DFT results

monoclinic Pt4TeS3Se4 (space group Cm) | r2SCAN+D3(BJ) | volume of the conventional unit cell (24 atoms) 498.2 Å³ | volume per atom 20.76 Å³
monoclinic Lu6Rh8O21 (space group C2/c) | r2SCAN | unit-cell volume 1554 Å³ | number of atoms in the cell 140 | volume per atom 11.10 Å³
cubic CuAl2O4 (copper aluminate) (space group Fd-3m) | r2SCAN | cell volume V 527.5 Å³ | number of atoms in the cell 56 | volume per atom 9.420 Å³
rhombohedral Ge9Si5 (space group R3m) | GFN1-xTB (tight binding) | volume of the conventional unit cell (hexagonal axes) 985.7 Å³ | number of formula units Z 3
tetragonal Ti8Fe3Ni (space group P422) | PBEsol | unit cell volume 174.0 Å³ | number of formula units Z 1 | volume per atom 14.50 Å³
orthorhombic PbSiGe2 (space group Pmm2) | PBEsol | cell volume (Z = 2) 208.4 Å³
monoclinic MnPd2 (space group C2/m) | SevenNet-0 (machine-learned potential) | conventional cell volume 183.1 Å³ | number of atoms in the cell 12 | volume per atom 15.26 Å³
tetragonal AgMg2AlS4 (space group I-42m) | r2SCAN+rVV10 | unit-cell volume (16 atoms) 346.9 Å³
tetragonal CdNi2Al (space group P4/mmm) | r2SCAN | volume of the conventional unit cell 52.81 Å³ | number of atoms in the cell 4 | volume per atom 13.20 Å³
hexagonal AlN (aluminum nitride) (space group P-6m2) | optB88-vdW | cell volume V 48.89 Å³ | number of atoms in the cell 4
orthorhombic Ta3Ge2Si4 (space group C222) | HSE06 | conventional cell volume 268.3 Å³ | number of atoms in the cell 18
SrCaTa2N2O4 (space group Pm) | PBEsol | unit cell volume 128.4 Å³ | number of formula units Z 1
orthorhombic KInTe (space group Cmcm) | PET-MAD-S 1.6 (machine-learned potential) | volume of the conventional unit cell (Z = 4) 440.4 Å³ | volume per atom 36.70 Å³
K2NaBi (space group F-43m) | HSE06 | unit-cell volume 566.1 Å³ | number of formula units Z 4 | volume per atom 35.38 Å³
KBaAs (space group F-43m) | HSE06 | cell volume (Z = 4) 476.5 Å³ | volume per atom 39.71 Å³
cubic DyAu2In (space group Fm-3m) | SevenNet-l3i5 (machine-learned potential) | cell volume V (16 atoms) 343.5 Å³ | volume per atom 21.47 Å³
orthorhombic SiO2 (silicon dioxide) (space group P212121) | rigid-ion Morse (force field) | unit cell volume (Z = 8) 318.7 Å³ | volume per atom 13.28 Å³
B-beta cesium tin triiodide | PET-OMat-S+D3(BJ) (machine-learned potential) | volume of the unit cell 463.9 Å³ | number of formula units Z 2
cubic MgVGa2 (space group P-43m) | PBE | cell volume (16 atoms) 284.0 Å³
monoclinic HfZrMo4O16 (space group C2) | MACE-MPA-0 (machine-learned potential) | unit cell volume (44 atoms) 603.3 Å³
Ca2FeNbO6 (space group R3) | r2SCAN+U | volume of the conventional unit cell (hexagonal axes, Z = 3) 357.0 Å³
Mg5Ga6O14 (space group P-1) | r2SCAN | unit-cell volume 499.5 Å³ | number of atoms in the cell 50 | volume per atom 9.990 Å³
orthorhombic Cu2SnSTe2 (space group Cmc21) | MACE-MPA-0 (machine-learned potential) | cell volume (24 atoms) 632.9 Å³
tetragonal Nb2CuAl (space group I4/mmm) | r2SCAN | volume of the conventional unit cell 125.7 Å³ | number of formula units Z 2